First-principles data

* cubic NiCo3 [No. 221], (111)-oriented surface, 8.0 Å thick layer: DFT-LDA workfunction 5.15 eV